| Compound | Space group | Case | Functional | Remark | PM-phase electronic gap within DMFT [eV] | Largest screened local moment along one axis from paramagnetic DMFT [Bohr magnetons] | max. local √⟨m_z²⟩ (DMFT) [Bohr magnetons] | measured |
|---|---|---|---|---|---|---|---|---|
| Nd2NiGaO6 | P-1 | double counting: following, kelvin: 600 | PBEsol+DMFT at 600 K, paramagnetic | 4f levels left out; 4f moments left out | 0.0 | 1.0 | 1.36 | - |
| alpha-cobalt metavanadate | C2/m | double counting: following, kelvin: 600 | PBEsol+DMFT at 600 K, paramagnetic | - | 2.0 | 2.8 | 2.85 | - |
| manganese orthosilicate | I-42d | double counting: following, kelvin: 600 | PBEsol+DMFT at 600 K, paramagnetic | - | 4.2 | 4.8 | 4.86 | - |
| CrAlO3 | R3c | double counting: following, kelvin: 600 | PBEsol+DMFT at 600 K, paramagnetic | - | 3.2 | 2.9 | 3.08 | - |
| GaMnSr2O5 | P4/mmm | double counting: following, kelvin: 600 | PBEsol+DMFT at 600 K, paramagnetic | - | 2.8 | 3.9 | 3.97 | - |
| manganese(II) fluoride | Fm-3m | double counting: following, kelvin: 600 | PBEsol+DMFT at 600 K, paramagnetic | - | 6.2 | 4.9 | 4.94 | MnF2 (phase not stated): band gap = 9.9 eV (polymorph uncertain) |
| cobalt metagermanate | R-3 | double counting: following, kelvin: 600 | PBEsol+DMFT at 600 K, paramagnetic | - | 3.8 | 2.9 | 2.90 | - |
| TcAl4ZnSe8 | P-4 | double counting: following, kelvin: 600 | PBEsol+DMFT at 600 K, paramagnetic | - | 1.6 | 4.4 | 4.47 | - |